First-principles data

WC-type tantalum(IV) carbide was studied in PBE+SOC, where its mean density of states in a window of roughly ±0.2 eV centred on EF equals 0.797 states/eV per atom and its avg. Fermi velocity vF equals 3.714 10⁵ m/s.

SiGe (space group P-6m2) (+3.6% biaxial strain in the (0001) plane, other dimensions held) was studied in r2SCAN, where its average distance from each atom to its closest neighbor equals 2.425 angstrom, its shortest Ge–neighbor distance in the first coordination shell equals 2.465 angstrom and its maximum first-shell Ge–neighbour separation r_max equals 2.495 angstrom.

Within r²SCAN+U, NiReO4 (space group Cmmm) is found to have a formation energy per atom of -1.6 eV per atom.

HfNb2C (space group P63/mmc) was studied in LDA, where its mean density of states in a window of roughly ±0.2 eV centred on EF equals 0.952 states/eV per atom.